DFT results

Compound; Space group; Method; Result
Y7Ni5In6Ge3; P-6, #174; DFT (r2SCAN); "average QTAIM atomic volume of Y 16.2 Å^3; average QTAIM atomic volume of Ni 18.6 Å^3; average QTAIM atomic volume of In 26.0 Å^3; average QTAIM atomic volume of Ge 23.9 Å^3"
Mg3Pd2AuGa3; P-62m, #189; DFT (r2SCAN); "average QTAIM atomic volume of Mg 5.9 Å^3; average QTAIM atomic volume of Pd 26.2 Å^3; average QTAIM atomic volume of Au 25.5 Å^3; average QTAIM atomic volume of Ga 18.4 Å^3"
FrAt2; C2/m, #12; r²SCAN+rVV10; "average QTAIM atomic volume of Fr 46.0 Å^3; average QTAIM atomic volume of At 59.1 Å^3"
scandium(II) iodide; P63mc, #186; r²SCAN+rVV10; "average QTAIM atomic volume of Sc 12.7 Å^3; average QTAIM atomic volume of I 43.2 Å^3"
Ta2WMo2Si3; Ibam; DFT (r2SCAN); "average QTAIM atomic volume of Ta 14.1 Å^3; average QTAIM atomic volume of W 15.7 Å^3; average QTAIM atomic volume of Mo 15.1 Å^3; average QTAIM atomic volume of Si 15.0 Å^3"
MgZr5Zn6; Immm; DFT (r2SCAN); "average QTAIM atomic volume of Mg 6.1 Å^3; average QTAIM atomic volume of Zr 17.0 Å^3; average QTAIM atomic volume of Zn 21.1 Å^3"
EuCm3(PO4)4; Cm, #8; DFT (r2SCAN); "average QTAIM atomic volume of Eu 14.6 Å^3; mean Bader volume per curium atom 16.3 Å^3; average QTAIM atomic volume of P 2.8 Å^3; average QTAIM atomic volume of O 14.6 Å^3"
NiRu2Ir2; C2/c, #15; DFT (r2SCAN); "average QTAIM atomic volume of Ni 9.9 Å^3; average QTAIM atomic volume of Ru 13.1 Å^3; average QTAIM atomic volume of Ir 15.2 Å^3"
PtZr6N4; Cmcm, #63; DFT (r2SCAN); "average QTAIM atomic volume of Pt 27.8 Å^3; average QTAIM atomic volume of Zr 13.1 Å^3; average QTAIM atomic volume of N 12.9 Å^3"
HfTiZn; P4/nmm, #129; DFT (r2SCAN); "average QTAIM atomic volume of Hf 18.3 Å^3; average QTAIM atomic volume of Ti 13.8 Å^3; average QTAIM atomic volume of Zn 20.0 Å^3"
Y6GeP2S3; C2/m, #12; DFT (r2SCAN); "average QTAIM atomic volume of Y 15.3 Å^3; average QTAIM atomic volume of Ge 32.4 Å^3; average QTAIM atomic volume of P 30.3 Å^3; average QTAIM atomic volume of S 28.6 Å^3"
Ba6P3N; R-3, #148; r²SCAN+rVV10; "average QTAIM atomic volume of Ba 32.4 Å^3; average QTAIM atomic volume of P 48.7 Å^3; average QTAIM atomic volume of N 22.5 Å^3"
Fe2Co; C2/m, #12; DFT (r2SCAN); "average QTAIM atomic volume of Fe 11.3 Å^3; average QTAIM atomic volume of Co 11.8 Å^3"
La2MgZrO; P4/mmm; DFT (r2SCAN); "average QTAIM atomic volume of La 28.4 Å^3; average QTAIM atomic volume of Mg 21.3 Å^3; average QTAIM atomic volume of Zr 31.9 Å^3; average QTAIM atomic volume of O 12.3 Å^3"
Pd8Cu2Ga; C2/m; DFT (r2SCAN); "average QTAIM atomic volume of Pd 15.3 Å^3; average QTAIM atomic volume of Cu 11.3 Å^3; average QTAIM atomic volume of Ga 11.6 Å^3"
Sr2AcPaAs4; P2/m, #10; r²SCAN+rVV10; "average QTAIM atomic volume of Sr 20.3 Å^3; average QTAIM atomic volume of Ac 25.7 Å^3; average QTAIM atomic volume of Pa 22.2 Å^3; average QTAIM atomic volume of As 37.4 Å^3"